First-principles data

Compound	Space group	System	experimental value	Theory	Remark	Result
SrZrAu2	P4/mmm	lattice fixed to that of SrZrPd2	-	HSE06	-	lowest zone-center optical phonon frequency (negative if imaginary) 74.97 cm^-1
Ti3N	P63/mmc	(10-13) surface	-	r²SCAN	-	surface formation energy 2.18 J/m^2
tetragonal CdZnTe2(100) [zincblende (110)]/tetragonal BiOF(001)	-	-	-	r²SCAN+rVV10 with HSE06 band edges	-	VBM of CdZnTe2 relative to BiOF 2.76 eV
Cu3AlIn2Se6	C2	-	-	HSE06+D3(BJ)	-	hole effective mass m_h* harmonically averaged over directions 0.335 m_0; E_mix (ref. CuAlSe2 and CuInSe2, both P-4m2) -8.217 meV per atom
CaLaNi2In4	Amm2	-	-	r²SCAN	-	electronic density of states at the Fermi level N(E_F) 0.52 per eV per atom
cubic double perovskite Ba2ZnWO6	-	biaxially strained by +3.6% in the (110) plane, cell otherwise fixed	-	PBEsol	-	lowest zone-center optical phonon frequency (negative if imaginary) 30.50 cm^-1
Ni2CuBi4	Cmcm	-	-	r²SCAN+rVV10	-	real part of the dielectric function at 633 nm 0.97; optical dielectric constant (imaginary part, 633 nm) 21
rock-salt LiBr	-	-	refractive index 1.784 (at 589 nm, 298 K)	PBE	of the electrons alone, at long wavelengths	index of refraction 1.85; optical birefringence 0.000